Simulation summary

Compound & Symmetry & Theory & Shortest distance from Tl to its first shell of neighbours [Å] & Longest distance from Tl to its first shell of neighbours [Å] \\
\hline
TlCl$_{2}$Br & Cm & HSE06+D3 & 2.595 & 2.731 \\